According to r2SCAN+rVV10, CuI (#215) has a net magnetization of 0.00 μB per atom. According to DFT (PBEsol), MgGeN2 (R-3m) (remark: without LO-TO splitting) has a top zone-centre optical mode of 670 cm^-1. According to DFT (PBE), PbS (#88) has a ρ_calc of 4.30 g cm⁻³, a decomposition energy (negative if stable) of 132 meV per atom and a cohesive energy of the solid of 3.42 eV/atom. When PbS (Fm-3m) is measured, the density is 7.57 g/cm³ (295.55 K, synthetic) and the cohesive energy is 574.2 kJ/mol (298.15 K, atomisation enthalpy at 298 K). According to DFT (PBEsol), AgHF2 (#166) has a Hill shear modulus of 2.97 GPa, a Young's modulus (Voigt–Reuss–Hill average) of 8.73 GPa, a single-crystal elastic constant C11 of 46.71 GPa, a single-crystal elastic constant C12 of 41.51 GPa and a single-crystal elastic constant C13 of 49.53 GPa. According to DFT (r2SCAN), K4ZnFe2GeO8 (P1) has a ρ_calc of 3.60 g cm⁻³, a decomposition energy (negative if stable) of 15 meV per atom and a cohesive energy of the solid of 4.38 eV/atom. At the r2SCAN+D4 level, ScOCl (#59) shows a V/N of 18.6 A^3/atom. According to r2SCAN+rVV10, CsPdBr3 (#221) has a saturation magnetization of 0.00 T and a Fermi-level spin polarization magnitude of 0.0 %. At the DFT (PBEsol) level, LaAl2Ge2 (#164) (uniaxial [0001] strain of -2%) shows a c-axis resistivity scaling figure of merit (ρ0λ) of 68.50 10⁻¹⁶ Ω m², an elastic strain energy of 2.259 meV per atom and a uniaxial stress (tension positive) of -1.782 GPa. At the DFT (r2SCAN) level, Ba3YSb2O9 (#71) shows a decomposition energy (negative if stable) of 21 meV per atom. At the r2SCAN+rVV10 level, RaMg2Bi2 (#164) shows a net magnetization of 0.00 μB per atom. At the r2SCAN+U level, NiMnUO6 (#149) shows a V/N of 10.9 A^3/atom. According to DFT (r2SCAN), CsWAsO6 (#91) has a calculated electronic band gap of 2.59 eV.